First-principles data

1T-titanium ditelluride (P$\bar{3}$m1) | r²SCAN+D4 | total spin moment per formula unit 0.00 μB